Q: What does PBEsol give for PtNiCu2 in I4/mmm?
A: The unit cell volume (Z = 2) is 96.69 Å³ and the volume per atom is 12.09 Å³.

Q: What does SevenNet-l3i5 (machine-learned potential) give for Cd5S2Se2Te in Imm2?
A: The unit cell volume is 589.0 Å³, the number of formula units Z is 2 and the volume per atom is 29.45 Å³.

Q: What does MACE-MPA-0 (machine-learned potential) give for vacancy-ordered double perovskite potassium hexachlorotitanate?
A: The unit cell volume (Z = 4) is 1041 Å³.

Task: estimate the PET-OMat-S (machine-learned potential) result for Ta3Ge in Pm-3m.
Answer: unit cell volume 69.46 Å³, number of formula units Z 1 and volume per atom 17.37 Å³

Task: estimate the r2SCAN result for RuCu in Pmma.
Answer: unit cell volume (80 atoms) 1009 Å³

Q: What does r²SCAN+D4 give for ordered Ga0.5Al0.5ICl in Fmm2?
A: The unit cell volume (24 atoms) is 839.3 Å³.

Q: What does r2SCAN give for LaAgAl4Ge2 in R-3m?
A: The unit cell volume (hexagonal axes) is 501.8 Å³, the number of formula units Z is 3 and the volume per atom is 20.91 Å³.

Task: estimate the GAM result for Zr6NiIn2 in P-62m.
Answer: unit cell volume 198.1 Å³ and number of formula units Z 1

Q: What does r2SCAN give for Ni (nickel)?
A: The unit cell volume (4 atoms) is 42.04 Å³ and the volume per atom is 10.51 Å³.

Q: What does WC give for ZrZn2 in P6_3/mmc?
A: The unit cell volume is 97.79 Å³ and the number of atoms in the cell is 6.

Task: estimate the HISS result for Zr4AgIn in P2/m.
Answer: unit cell volume (Z = 1) 132.2 Å³

Q: What does PET-OMAD-S (machine-learned potential) give for ZrSnS3Se in C2/m?
A: The unit cell volume (24 atoms) is 564.8 Å³ and the volume per atom is 23.53 Å³.